First-principles data

Task: estimate the r²SCAN result for Cu2MnHfS4 (space group I-42m).
Answer: magnitude of the Mn quadrupole coupling constant 6.53 MHz, highest Mn NQR frequency 1.96 MHz, EFG tensor eigenvalue V_zz for Hf 0.102 ×10²¹ V/m², asymmetry parameter of the electric field gradient at Hf 0.09, magnitude of the Hf quadrupole coupling constant 8.32 MHz and highest Hf NQR frequency 1.78 MHz

Task: estimate the r²SCAN result for Sr5Ge2Bi (space group I4/mcm).
Answer: magnitude of the Bi quadrupole coupling constant 115 MHz and highest Bi NQR frequency 19.2 MHz

Q: What does r2SCAN+U+rVV10 give for KNaMoBr6 (space group P-31c, no. 163)?
A: The magnitude of the Na quadrupole coupling constant is 0.609 MHz, the highest Na NQR frequency is 0.305 MHz, the EFG tensor eigenvalue V_zz for Mo is 14.3 ×10²¹ V/m², the asymmetry parameter of the electric field gradient at Mo is 0.00, the magnitude of the Mo quadrupole coupling constant is 7.61 MHz and the highest Mo NQR frequency is 2.28 MHz.

Task: estimate the r²SCAN result for Cs2Na(CO3)2 (space group R-3m).
Answer: magnitude of the O quadrupole coupling constant 6.05 MHz and highest O NQR frequency 1.77 MHz

Q: What does r²SCAN give for La2NiGa8 (space group P4/mmm, no. 123)?
A: The magnitude of the Ni quadrupole coupling constant is 11.6 MHz and the highest Ni NQR frequency is 5.82 MHz.

Task: estimate the r²SCAN result for NbMnGa2 (space group P4/mmm).
Answer: magnitude of the Mn quadrupole coupling constant 42.5 MHz, highest Mn NQR frequency 12.8 MHz, EFG tensor eigenvalue V_zz for Ga -7.67 ×10²¹ V/m², asymmetry parameter of the electric field gradient at Ga 0.81, magnitude of the Ga quadrupole coupling constant 31.7 MHz and highest Ga NQR frequency 17.5 MHz

Task: estimate the r²SCAN result for MgZnF4 (space group Pnc2, no. 30).
Answer: magnitude of the Zn quadrupole coupling constant 3.96 MHz and highest Zn NQR frequency 1.17 MHz

Q: What does r²SCAN give for SrErCuS3 (space group Cmcm)?
A: The magnitude of the Cu quadrupole coupling constant is 6.58 MHz and the highest Cu NQR frequency is 3.70 MHz.

Q: What does r2SCAN+U give for LiNiF4 (space group C2/m, no. 12)?
A: The magnitude of the Ni quadrupole coupling constant is 29.6 MHz and the highest Ni NQR frequency is 15.0 MHz.